Task: estimate the r2SCAN result for F7 Fe1 Ni1 Rb1 (space group P4mm).
Answer: magnetic moment per formula unit 0.00 μB

Task: estimate the r2SCAN result for Cs1 Li5 S3 (space group Cmcm).
Answer: magnetic moment 0.00 μB per formula unit

Q: What does r2SCAN+rVV10 give for Ti3S7 (space group P-3)?
A: The net moment is 0.00 μB/formula unit.

Q: What does PBEsol give for Ag2 Co1 Si1 Te4 (space group I-42m) (remark: another spin order may be lower)?
A: The total magnetic moment is 1.80 μB/formula unit.

Q: What does r2SCAN give for S2 Sb1 Sc4 (space group Cmcm)?
A: The net magnetic moment is 0.00 μB per formula unit.

Q: What does r2SCAN give for Pd1 Ti1 V2 (space group P4_2/mmc)?
A: The net magnetic moment is 0.00 μB/formula unit.

Task: estimate the r2SCAN result for Fe4 Mn1 N5 (space group R3m).
Answer: net moment 0.00 μB/formula unit

Q: What does r2SCAN give for Co4 Ti3 (space group I4/mmm) (remark: another spin order may be lower)?
A: The net moment per formula unit is 5.11 μB.

Q: What does r2SCAN+rVV10 give for Na3 P1 (space group Fm-3m)?
A: The total spin moment is 0.00 μB per formula unit.

Task: estimate the r2SCAN result for Cr1 P1 Zr1 (space group P4/nmm).
Answer: net magnetisation per formula unit 0.00 μB

Task: estimate the r2SCAN result for O14 Ti1 Zn13 (space group P1) (remark: the magnetic order is undecided).
Answer: total spin moment per formula unit 1.01 μB

Q: What does r2SCAN give for Al1 Cu1 Mn2 (space group P4/mmm)?
A: The net moment is 0.00 μB/formula unit.